Calculations on NaCl-type tin monotelluride with r2SCAN+rVV10 yield a total spin moment of 0.00 μB per formula unit. With r2SCAN+rVV10, we obtain for rhombohedral Ba3ZnO4 (R-3c) a net moment of 0.00 μB/formula unit. Calculations on tetragonal In4GaN5 (I-4) with r2SCAN yield a magnetic moment of 0.00 μB/formula unit. With r2SCAN, we obtain for rhombohedral Zr8Re (R-3) a magnetic moment of 0.00 μB/formula unit. With HSE06, we obtain for monoclinic SrV3O8 (C2/m) (remark: the magnetic order is undecided) a magnetic moment per formula unit of 1.00 μB. With r2SCAN+rVV10, we obtain for zircon-type ZrSiO4 a net magnetic moment of 0.00 μB per formula unit. Calculations on Cs2Ag2F9 (P422) with r2SCAN yield a net moment of 0.00 μB/formula unit. With r2SCAN, we obtain for orthorhombic ZrMnFe (Cmcm) a magnetic moment of 0.00 μB/formula unit.